Computed values

With DFT (r2SCAN), we obtain for the (100) surface of tetragonal AlO₄Sb (#109) (O-terminated, with AlSbO₂ beneath) an outer atoms move out from slab middle (O) of 0.04 Å.
Calculations on Ge₃₄Te₆₆ glass (at.%) with r2SCAN+rVV10 (remark: a learned potential made the glass) yield a density of 5.46 g/cm³.
Calculations on CuNi2TeO6 (P1) with r2SCAN+U yield a shear modulus of 66.7 GPa, a Young's modulus of 177 GPa, a Poisson ratio of 0.33, a density of 6.37 g/cm³, a hydrostatic bulk modulus of 166 GPa and a universal anisotropy index of 0.46.
With DFT (r2SCAN), we obtain for tetragonal GaIrSr (#129) a shear modulus of 33.7 GPa, a Young's modulus of 81.0 GPa, a Poisson ratio of 0.20, a density of 8.12 g/cm³, a hydrostatic bulk modulus of 37.6 GPa and a universal anisotropy index of 1.5.
With r2SCAN+rVV10, we obtain for monoclinic I₂Sn (#12) an elastic constant (C11) of 24.8 GPa, an elastic constant (C12) of 13.9 GPa, an elastic constant (C13) of 14.6 GPa, an elastic constant (C22) of 35.5 GPa, an elastic constant (C23) of 14.6 GPa and an elastic constant (C33) of 24.0 GPa.
Calculations on a film of perovskite GdGaO₃(110) on rhombohedral MoS₂(0001) with r2SCAN+rVV10 yield a work of separation of 0.382 J/m², a shortest distance across of 2.90 Å and an interface dipole of 0.0437 eV.
With DFT (r2SCAN), we obtain for triclinic Cu₂Mo₂O₁₂TiV (#1) a shear modulus of 72 GPa and a Young's modulus of 185 GPa.
Calculations on orthorhombic BeO₄Zn₃ (#31) with DFT (r2SCAN) yield an electrons per atom (filled shells, Zn 3d) of 9.9, a band centre from the valence band top (filled shells, Zn 3d) of -4.51 eV, an electrons per atom (filled shells, O 2p) of 5.3 and a band centre from the valence band top (filled shells, O 2p) of -2.98 eV.
Calculations on rhombohedral Ag₂Co₃Ta₂ (#160) with MACE-MPA-0 (machine-learned potential) yield a shear modulus (Hill average) of 22.06 GPa, a Young's modulus (Hill average) of 62.47 GPa, an elastic constant C11 of 173.4 GPa, an elastic constant C12 of 107.1 GPa, an elastic constant C13 of 92.29 GPa and an elastic constant C33 of 186.0 GPa.
With hybrid DFT (HSE06), we obtain for tetragonal BiCs₂In (#110) a calculated least direct gap of 0.90 eV.
With DFT (PBEsol), we obtain for monoclinic Mg₂N₃W (#15) a density of states within about 0.4 eV of the Fermi level of 0.142 states/eV per atom.
Calculations on the (10-1) surface of Ba2P6O17 (P21) (ending in O (out of BaO) over half a plane of O, half a plane of O, P, O, Ba (out of BaO) and O) with DFT (r2SCAN) yield a filled surface states above valence top of 1.20 eV, an empty surface states below conduction bottom of 1.10 eV and a tensile surface stress averaged over directions of 0.4 N/m.
With DFT (r2SCAN), we obtain for orthorhombic CuGeMn₂Sn (#51) a net magnetic moment of 0.0 μB/atom.
Calculations on p-type transport in rhombohedral ordered In₀.₅Al₀.₅O (#166) with HSE06+SOC yield a Seebeck coefficient at 600 K (doping 1e+18 per cm³) of 242 μV/K, a Seebeck coefficient at 600 K (doping 1e+19 per cm³) of 235 μV/K and a Seebeck coefficient at 600 K (doping 1e+20 per cm³) of 64 μV/K.
Calculations on Sc on the Cd site in spinel CdSc₂Se₄ (optimal growth conditions for forming the defect) with r2SCAN+rVV10 with HSE06 band edges yield a formation energy with Fermi level in mid gap of 0.11 eV.
With r2SCAN with HSE06 band edges, we obtain for N incorporated on the O sublattice in orthorhombic ordered Cd₀.₅Zn₀.₅O (#33) (4a (0.1, 0.14, 0.41), allowed μi giving the lowest defect ΔHf) a formation energy with Fermi level at valence band top (charge +1) of 3.13 eV, a formation energy with Fermi level at valence band top (charge 0) of 3.09 eV and a formation energy with Fermi level at valence band top (charge -1) of 4.49 eV.